Q: What does r2SCAN meta-GGA give for wolframite InTaO4 [P2/c] (-2% biaxial strain in the (010) plane)?
A: The maximum first-shell bond length around indium is 2.241 Å and the relative change in the (010) interplanar spacing is 2.172 %.